Simulation summary

At the r2SCAN+rVV10 level, C₆H₄O₄N₂·2H₂O (P1̄, triclinic) shows a nearest neighbours (H–O) of 0.97 Å, a nearest neighbours (C–H) of 1.08 Å, a nearest neighbours (C–O) of 1.23 Å and a nearest neighbours (C–N) of 1.33 Å.

According to r²SCAN, barium neodymium indium oxide (BaNdInO₄) (P2₁/c, monoclinic) has a nearest neighbours (In–O) of 2.10 Å, a nearest neighbours (Nd–O) of 2.30 Å and a nearest neighbours (Ba–O) of 2.67 Å.

At the r2SCAN+rVV10 level, C₂₀H₁₄N₄O₄ (P1̄, triclinic) shows a nearest neighbours (C–H) of 1.08 Å, a nearest neighbours (O–N) of 1.23 Å, a nearest neighbours (C–N) of 1.28 Å and a nearest neighbours (C–C) of 1.38 Å.

At the r²SCAN level, the Ca-Au-Zn compound Ca₆Au₃Zn (P2₁/m, monoclinic) shows a nearest neighbours (Au–Zn) of 2.82 Å and a nearest neighbours (Ca–Au) of 2.93 Å.

According to r²SCAN, scandium titanium boride (ScTiB₄) (Immm, orthorhombic) has a nearest neighbours (B–B) of 1.78 Å, a nearest neighbours (Sc–B) of 2.45 Å and a nearest neighbours (Ti–B) of 2.45 Å.

At the r²SCAN level, the Y-Ir-Al compound Y₄IrAl₁₂ (Im3̄m, cubic) shows a nearest neighbours (Ir–Al) of 2.48 Å, a nearest neighbours (Al–Al) of 2.82 Å and a nearest neighbours (Y–Al) of 3.04 Å.

At the r²SCAN level, Rb₂K(CO₃)₂ (C2/m, monoclinic) shows a nearest neighbours (C–O) of 1.28 Å, a nearest neighbours (K–O) of 2.66 Å and a nearest neighbours (Rb–O) of 2.98 Å.

According to r2SCAN+rVV10, thallium bismuth plutonium sulfide (Tl₂BiPuS₄) (P2/m, monoclinic) has a nearest neighbours (Pu–S) of 2.80 Å, a nearest neighbours (Bi–S) of 2.83 Å and a nearest neighbours (Tl–S) of 3.19 Å.

At the r²SCAN level, La15YMg4 (P4/mmm) shows a nearest neighbours (La–La) of 3.62 Å, a nearest neighbours (La–Mg) of 3.64 Å and a nearest neighbours (La–Y) of 3.66 Å.

At the r²SCAN level, the Zn-Ga compound Zn₃Ga₇ (C2/m, monoclinic) shows a nearest neighbours (Zn–Ga) of 2.79 Å and a nearest neighbours (Ga–Ga) of 2.82 Å.

At the r2SCAN+rVV10 level, RbPbIrBr6 (P-31c) shows a nearest neighbours (Ir–Br) of 2.50 Å, a nearest neighbours (Pb–Br) of 3.04 Å and a nearest neighbours (Rb–Br) of 3.33 Å.

According to r2SCAN+rVV10, thallium plutonium selenide (TlPuSe₂) (R3̄m, rhombohedral) has a nearest neighbours (Pu–Se) of 2.93 Å and a nearest neighbours (Tl–Se) of 3.31 Å.

At the r2SCAN+rVV10 level, barium iridium nitride (Ba₆IrN) (C2/m, monoclinic) shows a nearest neighbours (Ba–N) of 2.76 Å and a nearest neighbours (Ba–Ir) of 2.98 Å.

At the r2SCAN+rVV10 level, cesium yttrium thorium sulfide (Cs₃YTh₂S₆) (C2/m, monoclinic) shows a nearest neighbours (Y–S) of 2.80 Å, a nearest neighbours (Th–S) of 2.84 Å and a nearest neighbours (Cs–S) of 3.44 Å.

According to r²SCAN, calcium rhodium germanide (CaRhGe₂) (Cmcm, orthorhombic) has a nearest neighbours (Rh–Ge) of 2.54 Å and a nearest neighbours (Ca–Rh) of 2.95 Å.

At the r²SCAN level, yttrium nickel platinum silicide (Y₂NiPtSi₄) (Amm2, orthorhombic) shows a nearest neighbours (Ni–Si) of 2.26 Å, a nearest neighbours (Pt–Si) of 2.37 Å and a nearest neighbours (Y–Si) of 3.05 Å.

According to r2SCAN+rVV10, AgSe₆Cl₂ (P1̄, triclinic) has a nearest neighbours (Se–Se) of 2.36 Å and a nearest neighbours (Ag–Cl) of 2.50 Å.

According to r2SCAN+rVV10, FeC₆O₂N₆H₈ (C2/m, monoclinic) has a nearest neighbours (O–H) of 0.98 Å, a nearest neighbours (C–H) of 1.09 Å, a nearest neighbours (C–N) of 1.17 Å and a nearest neighbours (Fe–O) of 2.08 Å.

According to r²SCAN, potassium sodium protactinium oxide (K₂NaPaO₄) (P2/m, monoclinic) has a nearest neighbours (Pa–O) of 2.05 Å, a nearest neighbours (Na–O) of 2.41 Å and a nearest neighbours (K–O) of 2.65 Å.

According to r²SCAN, Sm₂GeB₂O₈ (Pbcn, orthorhombic) has a nearest neighbours (B–O) of 1.44 Å, a nearest neighbours (Ge–O) of 1.72 Å and a nearest neighbours (Sm–O) of 2.30 Å.

According to r²SCAN, BaRhOF4 (Pbcm) has a nearest neighbours (Rh–O) of 1.89 Å, a nearest neighbours (Rh–F) of 1.93 Å and a nearest neighbours (Ba–F) of 2.58 Å.

At the r²SCAN level, Ca2Ir2Ge (C2/c) shows a nearest neighbours (Ir–Ge) of 2.48 Å and a nearest neighbours (Ca–Ir) of 2.98 Å.

At the r²SCAN level, V₄GaSiN₂ (P6̄m2, hexagonal) shows a nearest neighbours (V–N) of 2.01 Å, a nearest neighbours (V–Si) of 2.57 Å and a nearest neighbours (V–Ga) of 2.70 Å.

According to r2SCAN+rVV10, barium platinum phosphide (Ba₁₂Pt₅P) (C2/m, monoclinic) has a nearest neighbours (Ba–Pt) of 3.11 Å and a nearest neighbours (Ba–P) of 3.14 Å.

At the r2SCAN+rVV10 level, rubidium magnesium indium bromide (RbMgInBr₄) (P2₁/m, monoclinic) shows a nearest neighbours (Mg–Br) of 2.46 Å, a nearest neighbours (In–Br) of 3.20 Å and a nearest neighbours (Rb–Br) of 3.36 Å.

According to r2SCAN+rVV10, potassium cerium uranium sulfide (KCeUS₄) (Imma, orthorhombic) has a nearest neighbours (U–S) of 2.70 Å, a nearest neighbours (Ce–S) of 2.86 Å and a nearest neighbours (K–S) of 2.98 Å.

According to r²SCAN, yttrium hafnium oxide (Y₁₅HfO₂₄) (C2, monoclinic) has a nearest neighbours (Hf–O) of 2.07 Å and a nearest neighbours (Y–O) of 2.23 Å.

According to r²SCAN, the Ta-Nb-Ir-Pd compound TaNbIrPd (Pmmm, orthorhombic) has a nearest neighbours (Nb–Pd) of 2.82 Å and a nearest neighbours (Ta–Ir) of 2.82 Å.

According to r²SCAN, PtAsS (P2₁3, cubic) has a nearest neighbours (As–S) of 2.31 Å and a nearest neighbours (Pt–As) of 2.49 Å.

According to r²SCAN, the Cr-Rh-Ga compound CrRh₆Ga (P4/mmm, tetragonal) has a nearest neighbours (Cr–Rh) of 2.65 Å, a nearest neighbours (Rh–Rh) of 2.65 Å and a nearest neighbours (Rh–Ga) of 2.68 Å.

According to r²SCAN, lanthanum iron cobalt silicide (La₂FeCoSi₂) (P4̄m2, tetragonal) has a nearest neighbours (Co–Si) of 2.34 Å, a nearest neighbours (Fe–Si) of 2.34 Å and a nearest neighbours (La–Fe) of 3.03 Å.

According to r2SCAN+rVV10, KTl3In2I6 (C2/m) has a nearest neighbours (In–I) of 3.45 Å, a nearest neighbours (K–I) of 3.46 Å and a nearest neighbours (Tl–I) of 3.48 Å.